Crystal & Space group & Method & Result \\
\hline
La2CoGa2 & P-1 & r2SCAN meta-GGA & C45 -2.9 GPa; C46 -4.1 GPa; C56 -1.2 GPa \\
Sr$_2$In$_3$Al & P3m1 & r2SCAN meta-GGA & C11 89.7 GPa; C12 30.2 GPa; C13 20.2 GPa; C33 59.1 GPa; C44 43.1 GPa; C14 3.1 GPa \\
GdMnSi & P4/nmm & r2SCAN meta-GGA & C11 158 GPa; C12 36.3 GPa; C13 47.2 GPa; C33 139 GPa; C44 58.2 GPa; C66 77.2 GPa \\
MgCrO$_4$ & Cmcm & r2SCAN meta-GGA & C44 47.1 GPa; C55 57.2 GPa; C66 41.1 GPa \\
AgZn3 & Pmm2 & r2SCAN meta-GGA & C11 153 GPa; C12 71.3 GPa; C13 69.4 GPa; C22 182 GPa; C23 76.6 GPa; C33 147 GPa \\
NiGa$_2$Se$_4$ & P1 & r2SCAN meta-GGA & C44 15.9 GPa; C55 35.4 GPa; C66 17.3 GPa; C14 5.0 GPa; C15 2.4 GPa; C16 -6.4 GPa \\
YTa3O9 & P1 & r2SCAN meta-GGA & C45 3.5 GPa; C46 3.4 GPa; C56 1.1 GPa \\
YTiIrO$_6$ & C2/c & r2SCAN meta-GGA & C46 19.8 GPa \\
La$_3$Mg$_7$Ir$_4$ & C2/m & r2SCAN meta-GGA & C44 41.8 GPa; C55 25.7 GPa; C66 32.3 GPa; C15 -2.0 GPa; C25 2.2 GPa; C35 -3.1 GPa \\
Li$_3$CrO$_4$ & P2$_1$2$_1$2$_1$ & r2SCAN+U & C11 82.0 GPa; C12 47.7 GPa; C13 44.0 GPa; C22 116 GPa; C23 61.6 GPa; C33 114 GPa \\
Pt$_7$ZnGe$_2$ & I4/mmm & r2SCAN meta-GGA & C11 277 GPa; C12 187 GPa; C13 182 GPa; C33 241 GPa; C44 63.8 GPa; C66 97.2 GPa \\
Ba2Mg3Ga2 & C2/m & r2SCAN meta-GGA & C46 10.7 GPa \\